PET-MAD-S 1.6 (machine-learned potential) predicts that Sr2YBiO2Te3 (Cm) has a cell volume V (Z = 2) of 504.9 Å³ and a volume per atom of 28.05 Å³. r2SCAN+U gives rhombohedral Al4Mo6O15 (aluminum molybdenum oxide) (R-3c, No. 167) a cell volume V (hexagonal axes, Z = 6) of 1575 Å³. r²SCAN predicts that tetragonal ScPd6As (scandium palladium arsenide) (P4/mmm, No. 123) has a cell volume V of 123.0 Å³ and a number of formula units Z of 1. mBEEF gives MgSc2ZrO (P4/mmm) a cell volume V (Z = 1) of 90.27 Å³. r2SCAN+rVV10 gives LaBr4O2(ClO2) (P1) a cell volume V (10 atoms) of 212.3 Å³. r²SCAN gives AlB2-type YB2 (P6/mmm) a cell volume V of 36.44 Å³ and a number of formula units Z of 1. HSEsol gives Cs2ZnBr4 (Pnma) a cell volume V of 1053 Å³, a number of atoms in the cell of 28 and a volume per atom of 37.62 Å³. r2SCAN+U predicts that orthorhombic AgCuFeCrO4 (Pmm2, No. 25) has a cell volume V of 186.6 Å³, a number of formula units Z of 2 and a volume per atom of 11.66 Å³.